Gd3PSe3 [Pm-3m], temperature: 300 by Boltzmann equation in r²SCAN -> average relative linewidth ⟨Γ/ω⟩ at 300 K from the r2SCAN phonon Boltzmann equation 1.33 %, relative coherence contribution to the lattice thermal conductivity at 300 K (BTE, r2SCAN) 2.09 %
cubic B₁₂H₁₂Tl₂ [Fm3̄, cubic] by Boltzmann equation in r²SCAN+rVV10 -> average relative linewidth ⟨Γ/ω⟩ at 300 K from the r2SCAN phonon Boltzmann equation 2.70 %
tetragonal PdPtSe₂ (palladium platinum selenide) [P4₂/m, tetragonal], temperature: 300, grain: 50 by Boltzmann equation in r²SCAN -> average relative linewidth ⟨Γ/ω⟩ at 300 K from the r2SCAN phonon Boltzmann equation 0.52 %, relative coherence contribution to the lattice thermal conductivity at 300 K (BTE, r2SCAN) 1.01 %